DFT results

Q: What does r²SCAN give for Li4CuF7 (F-43m)?
A: The unit cell volume (Z = 4) is 550.6 Å³ and the volume per atom is 11.47 Å³.

Task: estimate the r²SCAN result for Ti5ON4 (I4/m).
Answer: volume of the unit cell (Z = 2) 191.0 Å³

Task: estimate the r²SCAN0 result for Al3NPAs (P3m1, No. 156).
Answer: unit cell volume 103.8 Å³ and number of atoms in the cell 6

Q: What does MACE-MPA-0 (machine-learned potential) give for LaNi4In (F-43m, No. 216)?
A: The unit-cell volume is 374.4 Å³ and the number of atoms in the cell is 24.

Q: What does PBEsol give for CuAu-ordered GaAlAs2?
A: The cell volume is 91.27 Å³ and the number of formula units Z is 1.

Task: estimate the r²SCAN result for YAu3O3 (P1, No. 1).
Answer: unit cell volume 1038 Å³ and number of formula units Z 10

Task: estimate the HSE06+D3 result for BiPS (P1, No. 1) (remark: doubtful: the cells may differ in a second way, such as a distortion that only some of them made, so their differences needn't come from the stated change).
Answer: cell volume 154.4 Å³, number of atoms in the cell 6 and volume per atom 25.73 Å³

Task: estimate the PBEsol result for Cd2SnGeAs4 (I-42m, No. 121).
Answer: unit cell volume 423.3 Å³, number of formula units Z 2 and volume per atom 26.45 Å³

Task: estimate the AM05 result for CaCu5-type YCu5.
Answer: volume of the conventional unit cell 86.01 Å³, number of formula units Z 1 and volume per atom 14.34 Å³

Q: What does r²SCAN give for SrYPt2Zn (F222, No. 22)?
A: The cell volume V (20 atoms) is 458.6 Å³.

Q: What does PBE give for Ni4Si7B2 (P-42m, No. 111)?
A: The unit cell volume is 164.8 Å³, the number of atoms in the cell is 13 and the volume per atom is 12.68 Å³.

Q: What does PET-OMat-S (machine-learned potential) give for L12 trinickel aluminide?
A: The unit-cell volume is 44.92 Å³ and the number of atoms in the cell is 4.

Q: What does MACE-MPA-0 (machine-learned potential) give for CoAu2SnIn (P3m1)?
A: The unit cell volume (5 atoms) is 99.58 Å³.

Task: estimate the SOGGA result for CdHgO2 (R-3m).
Answer: volume of the unit cell (hexagonal axes) 195.8 Å³, number of formula units Z 3 and volume per atom 16.32 Å³

Task: estimate the PET-OMat-S (machine-learned potential) result for Ru4GeSi (P-6m2, No. 187).
Answer: conventional cell volume 82.78 Å³, number of formula units Z 1 and volume per atom 13.80 Å³

Task: estimate the MACE-MPA-0 (machine-learned potential) result for PtCo3GeSi3 (Pm, No. 6).
Answer: cell volume (Z = 1) 103.6 Å³

Q: What does MACE-MPA-0 (machine-learned potential) give for B2 MgRh?
A: The conventional cell volume (2 atoms) is 30.79 Å³.

Task: estimate the r²SCAN result for Cu2BeSnS4 (I-42m, No. 121).
Answer: unit cell volume (16 atoms) 293.1 Å³

Q: What does r²SCAN+rVV10 give for Y2NiAuC (P4/mmm, No. 123)?
A: The unit cell volume (5 atoms) is 90.37 Å³.

Q: What does r²SCAN+rVV10 give for C5H16N2O11S2U (P-1, No. 2)?
A: The volume of the conventional unit cell (74 atoms) is 646.0 Å³ and the volume per atom is 8.730 Å³.

Q: What does SevenNet-l3i5 (machine-learned potential) give for nickel titanate (R32, No. 155) (remark: not the ground state)?
A: The unit cell volume (hexagonal axes) is 618.2 Å³ and the number of atoms in the cell is 60.

Task: estimate the SevenNet-0 (machine-learned potential) result for Zn5S3Se2 (Cm).
Answer: conventional cell volume 430.7 Å³ and number of atoms in the cell 20

Q: What does HSE06 give for strontianite (strontium carbonate) (Pnma, No. 62)?
A: The unit-cell volume (Z = 4) is 262.4 Å³.

Q: What does LDA give for RbNaZn2Sb2 (P-3m1)?
A: The volume of the unit cell is 161.9 Å³ and the number of formula units Z is 1.

Q: What does rev-vdW-DF2 give for H4GeNCl3 (R3, No. 146) (remark: doubtful: it relaxed to a cell whose proportions differ from the given one's by over 8%)?
A: The cell volume (hexagonal axes, Z = 3) is 457.7 Å³.

Task: estimate the PBEsol result for KAgC2 (P42/mmc).
Answer: cell volume (Z = 2) 195.6 Å³

Q: What does r²SCAN+rVV10 give for Zr3Se5 (Cmc21)?
A: The volume of the unit cell is 1540 Å³ and the number of formula units Z is 8.

Q: What does PBE give for InBSb2 (P3m1, No. 156)?
A: The volume of the unit cell (Z = 1) is 105.9 Å³ and the volume per atom is 26.48 Å³.

Task: estimate the PET-MAD-S 1.6+D3(BJ) (machine-learned potential) result for KAgPtF6 (P312, No. 149).
Answer: volume of the conventional unit cell 156.9 Å³ and number of atoms in the cell 9

Task: estimate the rVV10 result for C14H14N4S6 (P-1, No. 2).
Answer: volume of the conventional unit cell (38 atoms) 436.3 Å³

Q: What does r²SCAN give for In2GaAlO6 (R3, No. 146)?
A: The unit-cell volume (hexagonal axes) is 317.7 Å³ and the number of atoms in the cell is 30.

Q: What does PET-OMat-S (machine-learned potential) give for In3As2Sb (P3m1, No. 156)?
A: The volume of the unit cell is 191.6 Å³ and the number of formula units Z is 1.